First-principles data

[r2SCAN meta-GGA] Au3PdSn3 in R-3: DOS within ~0.4 eV of EF = 0.374 states/eV per atom
[HSE06 hybrid DFT] LuScO2I2 in C2/m: calculated bandgap energy = 3.47 eV
[phonons alone in r²SCAN, at 300 K] Y2Zr3Ru2 in C2/c, spin-orbit: if heavy: electron-phonon resistivity ρe-ph at T = 300 K = 240.93 μΩ·cm, electron mean free path at 300 K = 1.1 nm
[r2SCAN meta-GGA] HfZr4N in C2/c: C46 = -6.3 GPa
[r²SCAN+U+rVV10] CoMn2O6 in C2/m, temp. 300 K: median mean free path (MFP) of heat-conducting phonons = 93 nm, median group velocity vg of the heat carriers = 5.2 km s⁻¹, median lifetime of heat-carrying phonons = 17 ps
[r2SCAN meta-GGA] Co2NiRh in I-4m2: average QTAIM charge of Co = 0.25 e, average QTAIM charge of Ni = -0.03 e, average QTAIM charge of Rh = -0.47 e
[r²SCAN + SOC] 1T-zirconium diselenide in P-3m1, n-type conduction (remark: The undoped crystal's own electrons and holes change the coefficient by 10 μV/K or more up to 10¹⁹ per cm³ at 600 K and up to 10¹⁹ at 900 K, and the second set's often at heavier doping and lower temperature too. Those values hang on the gap, and on giving electrons and holes the same relaxation time. r2SCAN usually makes a gap too narrow. HSE06 gives these bands a gap of 0.80 eV): Seebeck coefficient α for a doping density of 1e+18/cm³ at 300 K = -564 uV/K, Seebeck coefficient α for a doping density of 1e+19/cm³ at 300 K = -367 uV/K, Seebeck coefficient α for a doping density of 1e+20/cm³ at 300 K = -184 uV/K, Seebeck coefficient α for a doping density of 1e+21/cm³ at 300 K = -70 uV/K
[r2SCAN meta-GGA] TiIr4Zn2Sn in P4/mmm: principal EFG component Vzz at the Ti site = -0.80 ×10²¹ V/m², (Vxx − Vyy)/Vzz at the Ti site = 0.00, absolute value of eQV_zz/h at the titanium nucleus = 4.77 MHz, highest NQR transition frequency for Ti = 1.02 MHz, principal EFG component Vzz at the Sn site = -2.99 ×10²¹ V/m², (Vxx − Vyy)/Vzz at the Sn site = 0.00
[r2SCAN meta-GGA] AgNbMoO6 in P-31c: G = 27.3 GPa, Young modulus = 74.0 GPa, Poisson ratio = 0.35, theoretical density = 5.61 g/cm^3, hydrostatic bulk modulus = 64.1 GPa, universal anisotropy index A^U = 2.5
[r²SCAN+U] Sc3Np(BO3)4 in R3: principal EFG component Vzz at the Sc site = -1.72 ×10²¹ V/m², (Vxx − Vyy)/Vzz at the Sc site = 0.16, absolute value of eQV_zz/h at the scandium nucleus = 9.16 MHz, highest NQR transition frequency for Sc = 1.96 MHz
[r2SCAN meta-GGA] Sc3PdCu8 in R-3m: net magnetic moment μ = 0.00 Bohr magnetons per atom
[r2SCAN meta-GGA] Sc2Mn17C2 in C2/m: nearest-neighbour Mn–C distance = 1.91 angstrom, smallest manganese–manganese separation d_min = 2.47 angstrom, nearest-neighbour Sc–C distance = 2.47 angstrom
[DFT-LDA] MoRuAl4 in Cmmm, (100) face, 6.8 Å thick (remark: doubtful: it includes the strain energy of another functional's geometry): surface energy γ = 1.84 J/m²
[r2SCAN meta-GGA] lithium yttrium borate in P21/c: VB1–VB2 splitting = 0.03 eV
[r2SCAN meta-GGA] scandium tellurite in P21/c: formation energy per atom = -2.08 eV per atom
[r2SCAN meta-GGA] Rb2AgF5 in P4/mmm: formation energy per atom = -2.15 eV per atom
[r2SCAN meta-GGA] In6Ga5Sn in C2/m: partial DOS of In 5s states at EF per eV and In atom = 0.095, partial DOS of In 5p states at EF per eV and In atom = 0.27, partial DOS of Ga 4s states at EF per eV and Ga atom = 0.085, partial DOS of Ga 4p states at EF per eV and Ga atom = 0.34, partial DOS of Sn 5s states at EF per eV and Sn atom = 0.068, partial DOS of Sn 5p states at EF per eV and Sn atom = 0.49
[HSE06 + SOC] BiAlBr6 in P-1, n-type conduction: maximum power factor divided by relaxation time at 300 K = 6.7 ×10¹⁰ W/(m K² s), maximum power factor divided by relaxation time at 600 K = 8.5 ×10¹⁰ W/(m K² s), maximum power factor divided by relaxation time at 900 K = 7.4 ×10¹⁰ W/(m K² s)
[HSE06 hybrid DFT] PtCuAl in P-3m1: mean atomic volume = 13.8 Å^3/atom
[r²SCAN+rVV10] calcium chromate (110) (I41/amd) on top of boron subphosphide (0001) (R-3m): work of separation = 2.37 J/m², shortest distance across the interface = 1.41 angstrom, interface dipole = -0.145 eV
[r2SCAN meta-GGA] Rh3Ga2Al in P4/mmm: C_abs/V of a small sphere in water (400–700 nm) = 16 μm²/μm³, C_abs/V of a small sphere in water (700–1350 nm) = 7.5 μm²/μm³
[r2SCAN meta-GGA] K2MgPuO6 in Fm-3m: calculated Eg^dir (with SOC) = 0.25 eV
[r2SCAN meta-GGA] SrAg6O4 in Pnna: VB1–VB2 splitting = 0.00 eV
[r²SCAN+U+rVV10 shifted to the HSE06 gap] RbCoBr2F in P21/m: photon energy hν at the 1 per micron onset of direct absorption = 4.33 eV, calculated blueshift of the absorption onset from the bandgap = 0.23 eV, photon energy hν at the 10 per micron onset of direct absorption = 4.91 eV, coefficient of direct absorption for 589 nm light = 0.00 per μm, ideal solar cell efficiency for a 0.5 μm thick absorber with direct absorption only = 0.0 %
[r²SCAN+rVV10] Ga2SbSe4 in P4/nnc: G = 21.9 GPa, Young modulus = 51.7 GPa, Poisson ratio = 0.18, theoretical density = 5.21 g/cm^3, hydrostatic bulk modulus = 25.8 GPa, universal anisotropy index A^U = 0.46
[HSE06 hybrid DFT] bixbyite indium oxide in Ia-3, carbon–zirconium complex (C_O–Zr_In) (remark: C_O–Zr_In(+2) has rearranged away from the named sites): total magnetic moment in charge state +2 = 1 μ_B
[HSE06 hybrid DFT] In4Sb3As in P-43m: calculated bandgap energy = 0.23 eV
[r²SCAN+rVV10] melt-quenched amorphous Si0.69Zr0.24B0.07O1.97 (remark: a learned potential made the glass; the cells have voids; this method failed its lab check; its conductivities tend to be low): κAF at 300 K = 0.704 W m⁻¹ K⁻¹, Dth at 300 K = 0.401 mm²/s
[r²SCAN+U] MgMn2MoO6 in R3: maximum magnetic moment on an individual atom = 4.14 μ_B, saturation magnetic polarisation Js = 0.00 T, E(lowest non-FM order) − E(FM) = -14 meV per magnetic atom
[r²SCAN with HSE06 band edges] monoclinic hafnium oxide in P21/c, molybdenum interstitial (Mo_i) (remark: further charges may be stable): (+3/+2) charge transition level above the VBM = 2.69 eV, (+3/+2) charge transition level below the CBM = 3.00 eV, (+2/+1) charge transition level above the VBM = 3.40 eV, (+2/+1) charge transition level below the CBM = 2.29 eV, (+1/0) charge transition level above the VBM = 4.25 eV, (+1/0) charge transition level below the CBM = 1.43 eV
[r²SCAN+rVV10] Y8ZnTe4Se3 in R-3m: principal EFG component Vzz at the Zn site = -0.32 ×10²¹ V/m², (Vxx − Vyy)/Vzz at the Zn site = 0.00, absolute value of eQV_zz/h at the zinc nucleus = 0.951 MHz, highest NQR transition frequency for Zn = 0.285 MHz, principal EFG component Vzz at the Se site = 2.11 ×10²¹ V/m², (Vxx − Vyy)/Vzz at the Se site = 0.63
[r2SCAN meta-GGA] YScSn2 in Pmc21: formation energy per atom = -0.71 eV per atom